YPdGa₅ (P4/mmm, no. 123)
functional: r²SCAN
field gradient Vzz (Y): -1.53 ×10²¹ V/m²
field gradient's asymmetry (Y): 0.00
field gradient Vzz (Pd): -0.90 ×10²¹ V/m²
field gradient's asymmetry (Pd): 0.00
quadrupole coupling size (Pd): 14.4 MHz
highest NQR line (Pd): 4.33 MHz

C10H16O4 (P21)
functional: r²SCAN+rVV10
electron density of states mass: 6.4 m_e
effective density of conduction states at 300 K: 4.1e+20 per cm³
distance to the next conduction band: 0.00 eV
hole mass: 12 m_e
hole density of states mass: 12 m_e
effective density of valence states at 300 K: 1e+21 per cm³

La2Pd4Zn3Ge (P-4m2)
functional: r²SCAN
field gradient Vzz (La): 3.00 ×10²¹ V/m²
field gradient's asymmetry (La): 0.37
quadrupole coupling size (La): 14.9 MHz
highest NQR line (La): 3.16 MHz
field gradient Vzz (Ge): -2.16 ×10²¹ V/m²
field gradient's asymmetry (Ge): 0.00

silver zinc phosphate (AgZnPO₄) (P2₁/c, no. 14), (021)-oriented surface, top layer ZnO, then AgO₂, from the bulk band edges
functional: HSE06
surface electron affinity: 3.73 eV

TlErSe₂ (R3̄m, no. 166)
functional: HSE06
electronic permittivity: 7.25
refractive index: 2.69
birefringence: 0.152
reflectance below the gap: 0.210
electronic polarisability: 18.0 Å³ per formula unit

ScMgPd (P-62m)
functional: r²SCAN
field gradient Vzz (Sc): 1.03 ×10²¹ V/m²
field gradient's asymmetry (Sc): 0.55
quadrupole coupling size (Sc): 5.50 MHz
highest NQR line (Sc): 1.14 MHz
field gradient Vzz (Mg): 0.36 ×10²¹ V/m²
field gradient's asymmetry (Mg): 0.78

Zr₃O₃N₂ (Cmcm, no. 63)
functional: r²SCAN
electron mass (along a): 0.41 m_e
electron mass (along c): 3.0 m_e
electron mass (along b): 4.0 m_e

CaSb₁₅Te₁₂ (R3m, no. 160)
functional: HSE06
computed gap between filled and empty levels: 0.000 eV

Co₈Cu (I4/mmm, no. 139)
functional: r²SCAN
field gradient Vzz (Cu): -1.10 ×10²¹ V/m²
field gradient's asymmetry (Cu): 0.00
quadrupole coupling size (Cu): 5.84 MHz
highest NQR line (Cu): 2.92 MHz

Zn₃Mn₉O₁₆ (P4̄m2, no. 115)
functional: r²SCAN+U
energy above hull: 0.0 meV/atom
density: 5.13 g/cm³

HfMo8 (I4/mmm)
functional: AM05
density of states within about 0.2 eV of the Fermi level: 0.520 states/eV per atom

CaZnGe (P63mc), at 0.5 GPa
functional: SevenNet-l3i5 (machine-learned potential)
remark: doubtful: it relaxed to a cell whose proportions differ from the given one's by over 8%
lowest optical phonon at the zone centre (negative if imaginary): 46.97 cm⁻¹

YPdGa₃ (Pnma, no. 62)
functional: r²SCAN
reflectance (450 nm): 54 %
reflectance (550 nm): 54 %
reflectance (633 nm): 54 %
reflectance (650 nm): 53 %

Zr₃ZnN (Cmcm, no. 63)
functional: r²SCAN
electron phonon coupling lambda: 0.52
three lowest branches share of lambda: 32 %
superconducting temperature: 1.5 K
superconducting temperature anisotropic: 1.8 K
superconducting temperature by McMillan's formula: 1.7 K
superconducting temperature by Allen and Dynes formula: 1.8 K

ZnInGaTe₂Se₂ (C2, no. 5)
functional: r²SCAN+rVV10 and r²SCAN
remark: signs depend on the cell's orientation
piezoelectric strain coefficient (d34): 2.2 pC/N
piezoelectric strain coefficient (d36): -2.4 pC/N

banalsite (Na₂BaAl₄Si₄O₁₆) (Iba2, no. 45), evaluated at temperature T = 300 K
functional: r²SCAN
median free path (heat carriers): 24 nm
median speed (heat carriers): 3.0 km/s
median lifetime (heat carriers): 8.8 ps

ScGe2 (Cmcm), +1% biaxial strain in the (001) plane
functional: GGA-PBEsol
density of states within about 0.2 eV of the Fermi level: 0.400 states/eV per atom
energy relative to the unstrained cell: 1.903 meV/atom
mean in-plane stress, positive in tension: 1.586 GPa

HfTaN(001) (P4/nmm, no. 129)
functional: GGA-PBEsol
work function: 3.13 eV

Na2LiScBr6 (R3)
functional: r²SCAN+rVV10 shifted to the HSE06 gap
refractive index at 589 nm (across c): 1.87
refractive index at 589 nm (along c): 1.88

HfSn₂GeO₈ (C2/m, no. 12)
functional: TPSS
hole mass (harmonic mean over directions): 1.583 m_e

Co₃CuAl₂ (P4mm, no. 99), +3% biaxial strain parallel to (001)
functional: MACE-MPA-0 (machine-learned potential)
volume: 11.9 Å³/atom

bismuthyl fluoride (BiOF) (R3̄m, no. 166), +1.5% shear, axes [11̄00] and [0001]
functional: rVV10
computed smallest direct gap: 2.888 eV
observed: unstrained BiOF (P4/nmm): band gap = 3.64 eV

In₂Ti₂O₇ (Fd3̄m, no. 227)
functional: HSE06
formation energy: -2.37 eV/atom

B₂CS (I4̄2d, no. 122)
functional: HSE06
volume: 8.7 Å³/atom